Calculated properties

Q: What does DFT-r2SCAN give for Mg2SbSe in R-3m, No. 166?
A: The E_form is -0.8 eV/atom.

Task: estimate the DFT-r2SCAN result for NiSi2 on Si(001), with segregated Ge.
Answer: specific interface energy γi 0.51 J/m^2

Task: estimate the r²SCAN+rVV10 result for the indium tin selenide In4SnSe8 in P-4, No. 81.
Answer: E_form -0.6 eV/atom

Task: estimate the r²SCAN with HSE06 band edges result for Li_Mg in strontium magnesium sulfide SrMg2S3 in P-3m1, No. 164 (remark: further charges may be stable).
Answer: (0/−) thermodynamic transition level above the valence band edge 0.49 eV and (0/−) thermodynamic transition level below the conduction band edge 3.05 eV

Q: What does BEEF-vdW, on RPBE's structures give for the (001) surface plane of Nb4Na2O5Cl2 in I4/mmm, No. 139 (slab: large)?
A: The CO adsorption energy (BEEF-vdW) is -0.22 eV.

Task: estimate the r²SCAN+rVV10 result for non-crystalline GeSbTeSe (atomic ratio Ge:Sb:Te:Se = 17:27:50:6) (remark: a learned potential made the glass).
Answer: high-frequency dielectric constant 16.9 and static relative permittivity 34.4

Q: What does DFT-r2SCAN give for the cesium strontium mercury fluoride Cs3SrHg2F9 in P-3m1, No. 164?
A: The mean atomic volume is 20 Å³ per atom.

Q: What does r²SCAN + SOC give for CaMgB6O8(OH)6·3H2O in P2/c?
A: The valence-band spin-splitting energy is 0.00 meV, the valence-band linear Rashba/Dresselhaus spin-splitting coefficient is 0.00 eV Å, the CB spin splitting is 0.00 meV and the spin-splitting coefficient α for conduction electrons is 0.00 eV Å.

Q: What does DFT-r2SCAN give for Ti4FeRh5 in P4/mmm?
A: The distance between the nearest titanium and rhodium atoms is 2.59 angstrom and the distance between the nearest iron and rhodium atoms is 2.64 angstrom.

Q: What does r²SCAN+rVV10 with HSE06 band edges give for N_Se in gray Se?
A: The ZPL of the conduction-band-to-defect transition (initial charge state 0) is 0.97 eV, the dFC (electron capture, initial charge state 0) is 0.34 eV, the ⟨ħω⟩ (e⁻ capture, initial q = 0) is 36 meV, the classical barrier height Eb for radiationless electron capture at defect charge 0 is 0.29 eV, the emission peak energy for radiative electron capture in charge state 0 is 0.63 eV and the full width at half maximum of the emission band at 300 K for electron capture at charge 0 is 0.34 eV.

In experiments on WMgO4 (P2/c), the formation enthalpy is -1533.9 kJ/mol (monoclinic, 298 K).
Task: estimate the DFT-r2SCAN result for wolframite-type WMgO4.
Answer: E_form -2.7 eV/atom

Task: estimate the DFT-PBEsol result for Ag7Ga in Pmmm.
Answer: computed band gap 0.0 eV

Q: What does DFT-r2SCAN give for the scandium germanide Sc11Ge10 in I4/mmm, No. 139 (for T = 300 K)?
A: The median mean free path of heat-carrying phonons is 31 nm, the median group speed of heat-conducting phonon modes is 3.0 km/s and the median lifetime of the phonons responsible for heat conduction is 8.6 ps.

Task: estimate the DFT-r2SCAN result for XA-type CoFe2Si.
Answer: elastic shear modulus 112 GPa, Young's modulus 287 GPa, Poisson coefficient 0.28, density ρ 7.65 g/cc, modulus of hydrostatic compression 218 GPa and universal anisotropy index A^U 1.2

Task: estimate the DFT-r2SCAN result for ScMgAg in I4mm.
Answer: average QTAIM atomic volume of Sc 15.2 Å3, average QTAIM atomic volume of Mg 15.2 Å3 and average QTAIM atomic volume of Ag 31.4 Å3

Task: estimate the DFT-r2SCAN result for Zn2MoO7Te in P2_1, No. 4 (remark: signs depend on the cell's orientation).
Answer: piezoelectric coefficient e14 0.32 C m⁻², piezoelectric coefficient e16 -0.07 C m⁻², piezoelectric coefficient e21 0.11 C m⁻², piezoelectric coefficient e22 -0.13 C m⁻², piezoelectric coefficient e23 0.23 C m⁻² and piezoelectric coefficient e25 0.21 C m⁻²

Q: What does r²SCAN+rVV10 give for CaO(100) on top of InPO4(010)?
A: The ideal work of separation is 0.587 J/m^2, the shortest interatomic distance across the interface is 2.29 angstrom and the interface dipole barrier is -2.35 eV.

Q: What does r²SCAN+rVV10 give for the cesium lithium scandium arsenide Cs2LiScAs2 in Ibam, No. 72?
A: The average QTAIM charge of Cs is 0.68 e, the average QTAIM charge of Li is 0.87 e, the average QTAIM charge of Sc is 1.61 e and the average QTAIM charge of As is -1.93 e.

Task: estimate the r²SCAN + SOC result for n-type conduction in sodium cadmium chloride Na2CdCl4 in Pbam, No. 55.
Answer: highest power factor normalised by the relaxation time at 300 K 2.7 ×10¹⁰ W/(m K² s), highest power factor normalised by the relaxation time at 600 K 7.5 ×10¹⁰ W/(m K² s) and highest power factor normalised by the relaxation time at 900 K 13 ×10¹⁰ W/(m K² s)

Task: estimate the r²SCAN+rVV10 result for a disordered solid solution of CdxFe1−xSe (x = 0.875) in P6_3mc, No. 186.
Answer: mean Cd–Se NN distance 2.64 angstrom and mean Fe–Se NN distance 2.47 angstrom

Q: What does HSE06 + SOC give for n-type conduction in sodium magnesium arsenide NaMgAs in P4/nmm, No. 129?
A: The S (900 K, doping 1e+18 cm⁻³) is -414 μV/K, the S (900 K, doping 1e+19 cm⁻³) is -228 μV/K and the S (900 K, doping 1e+20 cm⁻³) is -121 μV/K.

Task: estimate the r²SCAN with HSE06 band edges result for Ga on Cu's site in AgCuGa2O4 in P-6m2 (remark: further charges may be stable).
Answer: ZPL of the conduction-band-to-defect transition (initial charge state +2) 1.03 eV, dFC (electron capture, initial charge state +2) 0.29 eV, ⟨ħω⟩ (e⁻ capture, initial q = +2) 67 meV, Huang–Rhys factor S (lower bound, electron capture, q = +2) 4.3, classical barrier height Eb for radiationless electron capture at defect charge +2 0.47 eV and emission peak energy for radiative electron capture in charge state +2 0.74 eV

Task: estimate the r²SCAN with HSE06 band edges result for Si_N in orthorhombic MgSiN2 (4a site at (0.11, 0.16, 0.42)) (remark: further charges may be stable).
Answer: ZPL position for hole capture by a center of charge -1 2.96 eV, lattice relaxation energy for hole capture by the -1 charge state 0.64 eV, ⟨ħω⟩ (h⁺ capture, initial q = -1) 74 meV, Huang–Rhys factor S (lower bound, hole capture, q = -1) 8.7, ΔEb (classical, nonradiative hole capture, q = -1) 2.09 eV and vertical emission energy for radiative hole capture by the -1 state 2.32 eV

Task: estimate the DFT-r2SCAN result for DyCoC2 in Amm2.
Answer: incompressibility 184 GPa